Simulation summary

Hg2GeO4 (Fddd) / r2SCAN meta-GGA / electron effective mass along c 0.25 m0 / me*[100] 0.57 m0 / electron effective mass along the b axis 0.68 m0
Cu2InBSe4 (I-4) / HSE06 with spin–orbit coupling / thermoelectric power of the undoped crystal parallel to the a axis at 900 K -674 μV K⁻¹ / Seebeck tensor component Scc at 900 K without doping -562 μV K⁻¹
MgO6W2 (Pmn2_1) / r2SCAN+U / compression modulus 141 GPa
BiCu2Pd9 (P4/mmm) / r2SCAN meta-GGA / shear modulus 38.2 GPa / Young modulus 106 GPa / Poisson ratio 0.39 / ρ 11.8 g cm⁻³ / bulk modulus (K) 164 GPa / elastic anisotropy (universal index) 2.2
Ga3Y2Zn5 (Ibam) / r2SCAN meta-GGA / worst-axis ρ0λ 18.8 ×10⁻¹⁶ Ω m²
AsF8Sb (P2_1/m) / r2SCAN+rVV10 shifted to the HSE06 gap / refractive index (589 nm, nearly ⊥ bc plane) 1.50 / refractive index along the b axis at 589 nm 1.54 / refractive index at 3° from [001] at a wavelength of 589 nm 1.57
Cd2CuF9Tl3 (C2/m) / r2SCAN+U / distance to the convex hull 9 meV per atom / ρ 7.47 g cm⁻³ / SOC-corrected formation energy -2.112 eV atom⁻¹
HfIr3Zn2 (Cmmm) / r2SCAN meta-GGA / DOS at the Fermi level 0.19 per eV per atom
CaGa4Pd (Cmcm) / r2SCAN meta-GGA / volume-normalized absorption cross section of a small nanosphere in water (400–700 nm) 14 μm²/μm³ / volume-normalized absorption cross section of a small nanosphere in water (700–1350 nm) 3.4 μm²/μm³
B2TiW (Pmc2_1), point defect Ti_W^{×}, 32-atom supercell, referenced to the pure elements / HSE06 hybrid DFT (remark: doubtful: it includes the strain energy of another functional's geometry) / E_f -0.70 eV
Se4Sr5Te (I4/m) / MACE-MPA-0 (machine-learned potential) / compression modulus 39 GPa
Ge2O6Zr (C2/c), point defect Al_Zr / r2SCAN with HSE06 band edges / unpaired electron number in the q = +1 state 0.00 / unpaired electron number in the q = 0 state 1 / unpaired electron number in the q = -1 state 0.00
BaGa2O4 (Ama2) / r2SCAN meta-GGA / elastic constant C44 28.5 GPa / elastic constant C55 30.4 GPa / elastic constant C66 42.4 GPa
O8Sb2Te (P2_1/c) / r2SCAN+rVV10 / ρ 6.64 g cm⁻³ / decomposition energy ΔEd (compound minus competing phases) 3 meV per atom / cohesive energy Ec 4.12 eV atom⁻¹
CaAl2B2O7 (R32) / DFT (PBEsol) / Voigt–Reuss–Hill shear modulus 34.39 GPa / Young's modulus (Voigt–Reuss–Hill average) 92.85 GPa / C11 191.8 GPa / C12 65.65 GPa / C13 61.78 GPa
AgInMn2S4 (I-42m) / r2SCAN meta-GGA / hole effective mass mh* in the (001) plane 5.3 m0 / c-axis hole effective mass 2.2 m0
Cu2GeNiO4 (P2/m) / r2SCAN+U / Cu a-axis RMS displacement at 298 K 0.115 Å / rms displacement u_rms of Cu along [010] at T = 298 K 0.113 Å / root-mean-square displacement of copper along the c axis at 298 K 0.067 Å / Ni a-axis RMS displacement at 298 K 0.058 Å / rms displacement u_rms of Ni along [010] at T = 298 K 0.062 Å / root-mean-square displacement of nickel along the c axis at 298 K 0.071 Å
KNpSeTe (R3m), Mössbauer hyperfine parameters of 237Np / r2SCAN+rVV10 / neptunium isomer shift referenced to NpAl2 24 mm/s
Br4I2InNaSr2 (P1), at a pressure of 1 GPa / r2SCAN meta-GGA / theoretical Eg^dir 3.601 eV
CuInO3 (R3m) / HSE06 hybrid DFT / theoretical bandgap energy 0.00 eV
CrInNa2S4 (P2/m) / r2SCAN meta-GGA / nearest-neighbour bond length d(Cr–S) 2.47 Å / nearest-neighbour bond length d(In–S) 2.61 Å / nearest-neighbour bond length d(Na–S) 2.80 Å
CdCl2S4SnTi (P3m1), (10-19)-oriented surface / r2SCAN+rVV10 / surface formation energy 0.31 J m⁻²
InO2Rb (R3m) / DFT (PBEsol) (remark: without LO-TO splitting) / top zone-centre optical mode 462 1/cm
Br6CaInNa (P-31c) / r2SCAN+rVV10 / electron effective mass m* 0.72 m0